Calculated properties

Crystal; Symmetry; Case; Method; Remark; Formation energy [eV]
FePt3Ni8; P2/m, No. 10; neutral nickel monovacancy (site 1 of 5), 24-atom cell, from the pure elements; GGA-PBEsol; -; 1.6
Pt2PdZn4; I4/mmm, No. 139; neutral zinc antisite on the platinum site, 28-atom cell, from the pure elements; GGA-PBEsol; -; 1.3
Sc4BiAsSe2; P2/m, No. 10; neutral arsenic monovacancy, 32-atom cell, from the pure elements; HSE; doubtful: it includes the strain energy of another functional's geometry; 4.1
Mo2Ga2C; P63/mmc, No. 194; neutral gallium monovacancy, Ga-rich; r²SCAN; -; 2.3
ordered Sn0.1875Si0.8125; R3m, No. 160; neutral tin monovacancy (site 2 of 3), 48-atom cell, Si-rich; HSE; doubtful: it includes the strain energy of another functional's geometry; 3.8
ordered In0.75Ga0.25Te0.25S0.75; Pm, No. 6; neutral indium antisite on the gallium site, 32-atom cell, from the pure elements; HSE; doubtful: it includes the strain energy of another functional's geometry; -0.1
ZrFe3Ge2; P63/mmc; neutral Ge vacancy, 36-atom cell, from the pure elements; GGA-PBEsol; -; 3.1
Y4CS; P2/m, No. 10; neutral yttrium monovacancy, site 2m at 0.24 0 0.77, Y-rich; r²SCAN; -; 2.6
Li4Fe3Cr3Nb2O16; Cm; neutral Cr vacancy, Cr-rich; r2SCAN+U; -; 6.3
dimolybdenum nitride (Mo2N); Pmmn, No. 59; neutral nitrogen monovacancy, N-rich; r²SCAN; -; 1.7
LaPd6In; P4/mmm, No. 123; neutral lanthanum monovacancy, 32-atom cell, from the pure elements; LDA; doubtful: it includes the strain energy of another functional's geometry; 6.3
In3Al3P5As; Pmm2, No. 25; neutral arsenic antisite on the phosphorus site (site 4 of 5), 24-atom cell, from the pure elements; HSE; doubtful: it includes the strain energy of another functional's geometry; 0.1
Ga3AlN3As; Cm, No. 8; neutral interstitial fluorine atom, 32-atom cell, from the pure elements; HSE; doubtful: it includes the strain energy of another functional's geometry; -2.0
Pd2In; Pnma, No. 62; neutral palladium monovacancy, site 4c at 0.16 0.25 0.57, Pd-rich; r²SCAN; -; 1.0
V2SiO4; Imma, No. 74; neutral silicon monovacancy, Si-rich; r²SCAN; -; 2.7
two-layer pseudowollastonite (monocalcium silicate); C2/c, No. 15; neutral silicon monovacancy, site 4e at 0 0.84 0.25, Si-rich; r²SCAN; -; 11.4
PdCu2In; P4/mmm, No. 123; neutral copper monovacancy, 32-atom cell, from the pure elements; SevenNet-0 (machine-learned potential); -; 0.2
MoFe2B4; Immm, No. 71; neutral molybdenum monovacancy, Mo-rich; r²SCAN; -; 1.6
ZrTi2O; Cmmm, No. 65; neutral titanium monovacancy, Ti-rich; r²SCAN; -; 2.5
CsVS2O8; P-3, No. 147; neutral sulfur interstitial, 36-atom cell, from the pure elements; GGA-PBEsol; -; 2.4
Zr6SiSb2; P31m, No. 157; neutral silicon antisite on the antimony site, 27-atom cell, from the pure elements; r2SCAN-L; doubtful: it includes the strain energy of another functional's geometry; 0.1
W2MoCrN4; P-6m2, No. 187; neutral interstitial carbon atom, 32-atom cell, from the pure elements; GGA-PBEsol; -; 4.2
TiPbO4; I41md, No. 109; neutral titanium monovacancy, 24-atom cell, from the pure elements; HSE; doubtful: it includes the strain energy of another functional's geometry; 16.9
HfSnGe2O8; Imm2, No. 44; neutral tin antisite on the germanium site (site 1 of 2), 36-atom cell, from the pure elements; rev-vdW-DF2; doubtful: it includes the strain energy of another functional's geometry; 0.6
Cs3RbBr4; I4/mmm; neutral Rb interstitial, 32-atom cell, from the pure elements; HSE; doubtful: it includes the strain energy of another functional's geometry; 2.1
TaW3S5Se3; Cm; neutral S-on-Se antisite (site 1 of 3), 24-atom cell, from the pure elements; MS-PBEl; doubtful: it includes the strain energy of another functional's geometry; -0.3
TaSn3Se8; P-3m1, No. 164; neutral selenium antisite on the tin site (site 1 of 2), 36-atom cell, from the pure elements; r2SCAN+D3(BJ); -; 1.9
Ti3SiN; Cmcm, No. 63; neutral nitrogen monovacancy, N-rich; r²SCAN; -; 4.7